Computed values

At the r²SCAN level, ZnGaAl2 (P4/mmm) shows a Vzz(Zn) of -1.21 ×10²¹ V/m², a Zn quadrupolar asymmetry parameter ηQ of 0.00, a Zn NQCC (absolute value) of 3.57 MHz, a highest pure quadrupole resonance frequency of zinc of 1.07 MHz, a Vzz(Ga) of -2.38 ×10²¹ V/m² and a Ga quadrupolar asymmetry parameter ηQ of 0.00.

According to r²SCAN, monoclinic Na3BiBO7P (P2_1/m, #11) has a Vzz(Bi) of -43.0 ×10²¹ V/m², a Bi quadrupolar asymmetry parameter ηQ of 0.31, a Bi NQCC (absolute value) of 439 MHz, a highest pure quadrupole resonance frequency of bismuth of 72.5 MHz, a Vzz(B) of 3.05 ×10²¹ V/m² and a B quadrupolar asymmetry parameter ηQ of 0.43.

At the r²SCAN level, orthorhombic Na2HBO2 (Cmcm, #63) shows a Vzz(Na) of 0.58 ×10²¹ V/m², a Na quadrupolar asymmetry parameter ηQ of 0.76, a Na NQCC (absolute value) of 1.46 MHz, a highest pure quadrupole resonance frequency of sodium of 0.794 MHz, a Vzz(H) of 1.71 ×10²¹ V/m² and a H quadrupolar asymmetry parameter ηQ of 0.09.

At the r²SCAN+U+rVV10 level, triclinic MnPb2CsCl8 (P-1, #2) shows a Vzz(Cs) of -2.24 ×10²¹ V/m², a Cs quadrupolar asymmetry parameter ηQ of 0.96, a Cs NQCC (absolute value) of 0.185 MHz, a highest pure quadrupole resonance frequency of cesium of 0.036 MHz, a Vzz(Pb) of -11.8 ×10²¹ V/m² and a Pb quadrupolar asymmetry parameter ηQ of 0.72.

According to r²SCAN, monoclinic Ag2PdRhBa6 (P2_1/c, #14) has a Vzz(Rh) of -0.99 ×10²¹ V/m², a Rh quadrupolar asymmetry parameter ηQ of 0.75, a Vzz(Pd) of -1.55 ×10²¹ V/m², a Pd quadrupolar asymmetry parameter ηQ of 0.37, a Pd NQCC (absolute value) of 24.8 MHz and a highest pure quadrupole resonance frequency of palladium of 7.24 MHz.

According to r²SCAN, TlAg2PO4 (I222) has a Vzz(Tl) of -7.17 ×10²¹ V/m², a Tl quadrupolar asymmetry parameter ηQ of 0.35, a Vzz(Ag) of 8.16 ×10²¹ V/m², an Ag quadrupolar asymmetry parameter ηQ of 0.72, a Vzz(P) of -0.155 ×10²¹ V/m² and a P quadrupolar asymmetry parameter ηQ of 0.66.

At the r²SCAN level, monoclinic Mo4Y2Si3C3 (C2/c, #15) shows a Vzz(Y) of -2.19 ×10²¹ V/m² and an Y quadrupolar asymmetry parameter ηQ of 0.95.

According to r²SCAN, CrFe3Pd6 (P21/m) has a Vzz(Cr) of 0.88 ×10²¹ V/m², a Cr quadrupolar asymmetry parameter ηQ of 0.28, a Cr NQCC (absolute value) of 3.18 MHz and a highest pure quadrupole resonance frequency of chromium of 1.61 MHz.

According to r²SCAN, monoclinic Mo3W2V2 (C2/m, #12) has a Vzz(V) of -0.31 ×10²¹ V/m², a V quadrupolar asymmetry parameter ηQ of 0.66, a V NQCC (absolute value) of 0.389 MHz, a highest pure quadrupole resonance frequency of vanadium of 0.079 MHz, a Vzz(W) of 1.39 ×10²¹ V/m² and a W quadrupolar asymmetry parameter ηQ of 0.29.

At the r²SCAN level, orthorhombic Ag2PtBa5O (Cmc2_1, #36) shows a Vzz(O) of -1.20 ×10²¹ V/m², an O quadrupolar asymmetry parameter ηQ of 0.21, an O NQCC (absolute value) of 0.741 MHz and a highest pure quadrupole resonance frequency of oxygen of 0.220 MHz.

At the r²SCAN level, orthorhombic NiLa (Pnma, #62) shows a Vzz(La) of 8.68 ×10²¹ V/m², a La quadrupolar asymmetry parameter ηQ of 0.69, a La NQCC (absolute value) of 43.2 MHz, a highest pure quadrupole resonance frequency of lanthanum of 8.79 MHz, a Vzz(Ni) of -5.03 ×10²¹ V/m² and a Ni quadrupolar asymmetry parameter ηQ of 0.22.

At the r²SCAN level, hexagonal CsHgNO3Cl2 (P6_3/mmc, #194) shows a Vzz(Cl) of 22.8 ×10²¹ V/m², a Cl quadrupolar asymmetry parameter ηQ of 0.00, a Cl NQCC (absolute value) of 45.0 MHz and a highest pure quadrupole resonance frequency of chlorine of 22.5 MHz.

At the r²SCAN level, Rb3MoH7 (Fmm2) shows a Vzz(Mo) of 8.15 ×10²¹ V/m², a Mo quadrupolar asymmetry parameter ηQ of 0.09, a Mo NQCC (absolute value) of 4.34 MHz and a highest pure quadrupole resonance frequency of molybdenum of 1.30 MHz.

According to r²SCAN, MoNi9Sn2 (P4/mmm) has a Vzz(Mo) of 4.24 ×10²¹ V/m², a Mo quadrupolar asymmetry parameter ηQ of 0.00, a Mo NQCC (absolute value) of 2.26 MHz, a highest pure quadrupole resonance frequency of molybdenum of 0.677 MHz, a Vzz(Sn) of 1.29 ×10²¹ V/m² and a Sn quadrupolar asymmetry parameter ηQ of 0.00.

At the r²SCAN+rVV10 level, hexagonal Ca5As3 (P6_3/mcm, #193) shows a Vzz(As) of 3.96 ×10²¹ V/m², an As quadrupolar asymmetry parameter ηQ of 0.91, an As NQCC (absolute value) of 29.8 MHz and a highest pure quadrupole resonance frequency of arsenic of 16.8 MHz.

At the r²SCAN level, hexagonal Hf3CaN4 (P6_3/mmc, #194) shows a Vzz(Ca) of -3.76 ×10²¹ V/m², a Ca quadrupolar asymmetry parameter ηQ of 0.00, a Ca NQCC (absolute value) of 3.71 MHz and a highest pure quadrupole resonance frequency of calcium of 0.794 MHz.

According to r²SCAN+U, orthorhombic TbNiSO7H3 (P2_12_12_1, #19) has a Vzz(Ni) of 7.13 ×10²¹ V/m², a Ni quadrupolar asymmetry parameter ηQ of 0.45, a Ni NQCC (absolute value) of 27.9 MHz, a highest pure quadrupole resonance frequency of nickel of 14.4 MHz, a Vzz(S) of 1.40 ×10²¹ V/m² and a S quadrupolar asymmetry parameter ηQ of 0.27.

At the r²SCAN+rVV10 level, tetragonal Bi2La2Ba2P (I4/mmm, #139) shows a Vzz(Ba) of -12.8 ×10²¹ V/m², a Ba quadrupolar asymmetry parameter ηQ of 0.00, a Ba NQCC (absolute value) of 73.2 MHz, a highest pure quadrupole resonance frequency of barium of 36.6 MHz, a Vzz(La) of -29.1 ×10²¹ V/m² and a La quadrupolar asymmetry parameter ηQ of 0.27.

According to r²SCAN+rVV10, orthorhombic Bi2ZnNaRb2 (Ibam, #72) has a Vzz(Bi) of -22.2 ×10²¹ V/m², a Bi quadrupolar asymmetry parameter ηQ of 0.53, a Bi NQCC (absolute value) of 227 MHz and a highest pure quadrupole resonance frequency of bismuth of 36.9 MHz.

At the r²SCAN+rVV10 level, Ba12RhAu5 (C2/m) shows a Vzz(Rh) of -0.45 ×10²¹ V/m² and a Rh quadrupolar asymmetry parameter ηQ of 0.04.

At the r²SCAN+rVV10 level, trigonal RbGeSbBr6 (P312, #149) shows a Vzz(Rb) of -0.92 ×10²¹ V/m², a Rb quadrupolar asymmetry parameter ηQ of 0.00, a Rb NQCC (absolute value) of 2.98 MHz, a highest pure quadrupole resonance frequency of rubidium of 1.49 MHz, a Vzz(Ge) of -0.26 ×10²¹ V/m² and a Ge quadrupolar asymmetry parameter ηQ of 0.00.

At the r²SCAN level, tetragonal RhYGe3 (I4mm, #107) shows a Vzz(Y) of 0.63 ×10²¹ V/m², an Y quadrupolar asymmetry parameter ηQ of 0.00, a Vzz(Rh) of -3.73 ×10²¹ V/m² and a Rh quadrupolar asymmetry parameter ηQ of 0.00.

According to r²SCAN+rVV10, Ba3Au3P2 (Cmcm) has a Vzz(P) of -5.26 ×10²¹ V/m².

At the r²SCAN+rVV10 level, monoclinic NpTl2GeS4 (P2/m, #10) shows a Vzz(Ge) of 1.54 ×10²¹ V/m², a Ge quadrupolar asymmetry parameter ηQ of 0.14, a Ge NQCC (absolute value) of 7.30 MHz and a highest pure quadrupole resonance frequency of germanium of 1.21 MHz.

At the r²SCAN level, monoclinic ordered Ba0.5Ca1.5Ag (C2/m, #12) shows a Vzz(Ba) of -7.06 ×10²¹ V/m², a Ba quadrupolar asymmetry parameter ηQ of 0.22, a Ba NQCC (absolute value) of 40.3 MHz and a highest pure quadrupole resonance frequency of barium of 20.3 MHz.

At the r²SCAN level, Hf3Rh2Al3 (P-62m) shows a Vzz(Al) of -2.05 ×10²¹ V/m², an Al quadrupolar asymmetry parameter ηQ of 0.70, an Al NQCC (absolute value) of 7.27 MHz and a highest pure quadrupole resonance frequency of aluminum of 2.02 MHz.

At the r²SCAN+rVV10 level, rhombohedral TiCe3Rb3Te8 (R-3m, #166) shows a Vzz(Rb) of -3.63 ×10²¹ V/m², a Rb quadrupolar asymmetry parameter ηQ of 0.05, a Rb NQCC (absolute value) of 11.7 MHz, a highest pure quadrupole resonance frequency of rubidium of 5.86 MHz, a Vzz(Ti) of -0.42 ×10²¹ V/m² and a Ti quadrupolar asymmetry parameter ηQ of 0.01.

At the r²SCAN level, monoclinic SrPbCN2Cl2 (Cm, #8) shows a Vzz(Sr) of 0.81 ×10²¹ V/m², a Sr quadrupolar asymmetry parameter ηQ of 0.77, a Sr NQCC (absolute value) of 5.96 MHz, a highest pure quadrupole resonance frequency of strontium of 0.945 MHz, a Vzz(Pb) of 9.58 ×10²¹ V/m² and a Pb quadrupolar asymmetry parameter ηQ of 0.82.

According to r²SCAN+U+rVV10, monoclinic MnSrCl6 (C2/c, #15) has a Vzz(Sr) of 3.05 ×10²¹ V/m², a Sr quadrupolar asymmetry parameter ηQ of 0.39, a Sr NQCC (absolute value) of 22.5 MHz, a highest pure quadrupole resonance frequency of strontium of 3.71 MHz, a Vzz(Mn) of -1.79 ×10²¹ V/m² and a Mn quadrupolar asymmetry parameter ηQ of 0.06.

At the r²SCAN level, hexagonal Ga3Ca (P6_3/mmc, #194) shows a Vzz(Ca) of -0.57 ×10²¹ V/m², a Ca quadrupolar asymmetry parameter ηQ of 0.00, a Ca NQCC (absolute value) of 0.559 MHz, a highest pure quadrupole resonance frequency of calcium of 0.120 MHz, a Vzz(Ga) of -1.07 ×10²¹ V/m² and a Ga quadrupolar asymmetry parameter ηQ of 0.29.

According to r²SCAN, hexagonal perovskite Ru2ZnBa3O9 has a Vzz(Zn) of 0.61 ×10²¹ V/m², a Zn quadrupolar asymmetry parameter ηQ of 0.00, a Zn NQCC (absolute value) of 1.79 MHz, a highest pure quadrupole resonance frequency of zinc of 0.538 MHz, a Vzz(Ru) of -0.60 ×10²¹ V/m² and a Ru quadrupolar asymmetry parameter ηQ of 0.00.

According to r²SCAN, ullmannite-type NiSbSe has a Vzz(Ni) of -1.02 ×10²¹ V/m², a Ni quadrupolar asymmetry parameter ηQ of 0.00, a Ni NQCC (absolute value) of 3.98 MHz, a highest pure quadrupole resonance frequency of nickel of 1.99 MHz, a Vzz(Sb) of 30.1 ×10²¹ V/m² and a Sb quadrupolar asymmetry parameter ηQ of 0.00.